First-principles data

Crystal & Space group & Method & Remark & Result \\
\hline
NiSnF4 & P-1 & HSE & - & volume of the conventional unit cell 167.9 Å³; number of formula units Z 2 \\
KLi2CeI6 & R3 & r²SCAN+U & - & cell volume V (hexagonal axes, 30 atoms) 1181 Å³ \\
nickelphosphide (trinickel phosphide) & - & PET-OMATPES (a learned potential that was trained on r²SCAN), at its own relaxed structure and not DFT's & - & cell volume 339.8 Å³; number of formula units Z 8 \\
Sn2GeC5 & P3m1 & GGA-PBEsol & - & conventional cell volume (8 atoms) 99.95 Å³ \\
Cd3GeO & Pm-3m & r²SCAN & - & cell volume V (Z = 1) 95.15 Å³; volume per atom 19.03 Å³ \\
BaZn2O3 & Immm & HSE & - & conventional cell volume (12 atoms) 160.3 Å³; volume per atom 13.36 Å³ \\
antimony phosphide & R3m & rVV10 & - & cell volume (hexagonal axes) 151.3 Å³; number of formula units Z 3 \\
NaNb13O33 & C2/m & r²SCAN & - & cell volume (94 atoms) 1327 Å³ \\
I4BrF3 & Imm2 & r²SCAN+D3(BJ) & - & conventional cell volume 495.9 Å³; number of atoms in the cell 16; volume per atom 30.99 Å³ \\
MgLa6Zn & P4/mmm & r²SCAN & - & unit cell volume 256.8 Å³; number of formula units Z 1; volume per atom 32.10 Å³ \\
InGaMgO4 & R3m & optB88-vdW & - & volume of the unit cell (hexagonal axes, 21 atoms) 255.1 Å³; volume per atom 12.15 Å³ \\
In3Ga2P3Sb2 & R3m & GGA-PBEsol & - & unit cell volume (hexagonal axes, 30 atoms) 798.8 Å³ \\
cubic perovskite cesium strontium fluoride & - & GGA-PBEsol & doubtful & unit cell volume (5 atoms) 106.3 Å³; volume per atom 21.26 Å³ \\
TiOs2Si & Fm-3m & MS-PBEl & - & cell volume 216.1 Å³; number of atoms in the cell 16 \\
In4Al2AsPSb4 & C2 & r²SCAN & - & cell volume (Z = 2) 725.8 Å³; volume per atom 30.24 Å³ \\
NiRhAs & P4/nmm & r²SCAN & - & volume of the unit cell (Z = 2) 78.48 Å³; volume per atom 13.08 Å³ \\